Computed values

- film of rhombohedral alumina(0001) on trigonal platinum disulfide (0001): r2SCAN+rVV10 work of separation per unit area 0.483 J/m2, smallest cross-interface atomic separation 2.61 Å, interface dipole barrier 0.574 eV
- film of tetragonal platinum manganese (110) on trigonal platinum diselenide (0001): r2SCAN+rVV10 work of separation per unit area 1.48 J/m2, smallest cross-interface atomic separation 2.44 Å, work function difference (MnPt minus PtSe2) -0.35 eV
- film of cubic aluminum(111) on cubic palladium(111), fit 2: r2SCAN+rVV10 work of separation per unit area 4.46 J/m2, smallest cross-interface atomic separation 2.32 Å, work function difference (Al minus Pd) -1.29 eV
- I4/mmm NbPd3(101) on P3121 Te(10-10): r2SCAN+rVV10 (remark: this method failed a lab check: work of separation) work of separation per unit area 2.90 J/m2
- P6422 TaSi2(0001) on P-3m1 PtSe2(0001): r2SCAN+rVV10 work of separation per unit area 1.21 J/m2, smallest cross-interface atomic separation 2.38 Å, work function difference (TaSi2 minus PtSe2) -0.56 eV
- I4/mcm CuAl2(211) on P63/mmc La(0001): r2SCAN+rVV10 work of separation per unit area 2.48 J/m2, smallest cross-interface atomic separation 2.89 Å, work function difference (CuAl2 minus La) 0.877 eV
- film of orthorhombic bismuth metasilicate (100) on orthorhombic strontium bismuth tantalate (100): r2SCAN+rVV10 work of separation per unit area 2.43 J/m2, smallest cross-interface atomic separation 2.27 Å
- Pm-3m RbHgF3(110) on P42/mnm MgF2(110): r2SCAN+rVV10 work of separation per unit area 1.05 J/m2, smallest cross-interface atomic separation 1.93 Å, interface dipole barrier -0.89 eV
- film of tetragonal indium(101) on rhombohedral arsenic(0001): r2SCAN+rVV10 work of separation per unit area 0.589 J/m2, smallest cross-interface atomic separation 2.95 Å, work function difference (In minus As) -0.436 eV
- boron oxide (01−11) (trigonal boria type) with a ruthenium(0001) overlayer: r2SCAN+rVV10 (remark: this method failed a lab check: a work of adhesion's change between two substrates) interface separation energy 0.65 J/m2, W_ad (capped at 2γ_metal) 0.65 J/m2, θ_c 143 degrees
- film of cubic vanadium dihydride (111) on rhombohedral lanthanum aluminate (0001): r2SCAN+rVV10 (remark: this method failed a lab check: work of separation) work of separation per unit area 0.51 J/m2
- Ta-terminated tantalum diboride (0001) (aluminium diboride type) with an iridium(111) overlayer: r2SCAN+rVV10 (remark: this method failed its lab check) interface separation energy 6.51 J/m2, W_ad (capped at 2γ_metal) 5.81 J/m2, θ_c 0 degrees
- magnesium silicon nitride (100) (β-NaFeO2 type) with an indium(101) overlayer: r2SCAN+rVV10 (remark: this method failed its lab check) interface separation energy 1.19 J/m2, W_ad (capped at 2γ_metal) 1.03 J/m2, θ_c 0 degrees
- film of cubic zinc sulfide (110) on orthorhombic barium metasilicate (001): r2SCAN+rVV10 work of separation per unit area 0.87 J/m2, smallest cross-interface atomic separation 2.01 Å, interface dipole barrier 2.37 eV
- film of tetragonal magnesium fluoride (100) on cubic carbon(110): r2SCAN+rVV10 work of separation per unit area 0.234 J/m2
- film of cubic ZrCoBi(110) on monoclinic barium bismuthate (111): r2SCAN+rVV10 work of separation per unit area 3.11 J/m2, smallest cross-interface atomic separation 1.90 Å, interface dipole barrier -0.625 eV
- film of cubic zinc selenide (110) on orthorhombic yttrium scandate (001): r2SCAN+rVV10 work of separation per unit area 1.30 J/m2, smallest cross-interface atomic separation 1.95 Å, interface dipole barrier 0.883 eV
- film of trigonal boron oxide (01-11) on cubic indium phosphide (110): r2SCAN+rVV10 work of separation per unit area 0.24 J/m2, smallest cross-interface atomic separation 2.17 Å, interface dipole barrier 0.19 eV
- Sc-terminated scandium diboride (0001) (aluminium diboride type) with a silver(111) overlayer: r2SCAN+rVV10 interface separation energy 2.85 J/m2, W_ad (capped at 2γ_metal) 2.48 J/m2, θ_c 0 degrees, equilibrium interfacial distance d_0 2.56 Å
- film of cubic ruthenium aluminide (110) on tetragonal AlInP2(112) [zincblende (110)]: r2SCAN+rVV10 (remark: this method failed a lab check: work of separation) work of separation per unit area 2.36 J/m2
- film of hexagonal lutetium(10-10) on monoclinic SrGa4O7(110): r2SCAN+rVV10 (remark: this method failed a lab check: work of separation) work of separation per unit area 3.01 J/m2
- film of tetragonal KAgO(101) on monoclinic ScAl3N4(010) [wurtzite (11-20)]: r2SCAN+rVV10 work of separation per unit area 1.15 J/m2, smallest cross-interface atomic separation 1.76 Å, interface dipole barrier -2.53 eV
- film of tetragonal actinium oxybromide (001) on tetragonal AlInAs2(001) [zincblende (100)]: r2SCAN+rVV10 work of separation per unit area 0.40 J/m2, smallest cross-interface atomic separation 3.09 Å, interface dipole barrier -0.18 eV
- film of hexagonal Zr3Al3C5(0001) on hexagonal SrCuAs(0001): r2SCAN+rVV10 (remark: this method failed a lab check: work of separation) work of separation per unit area 1.00 J/m2